Computed values

We ran r²SCAN on LiH3As2O7 (C2/m) and found that its conventional cell volume (Z = 4) is 533.5 Å³.

We ran r2SCANh on CaLu2HfO6 (P2_1) and found that its conventional cell volume is 248.6 Å³ and its number of formula units Z is 2.

We ran PBEsol+U on Eu2Cu2SiGe (P-6m2) and found that its conventional cell volume (6 atoms) is 128.4 Å³.

When LiHg2AlPo4 (I-4) is calculated with r²SCAN, the conventional cell volume (16 atoms) is 570.2 Å³.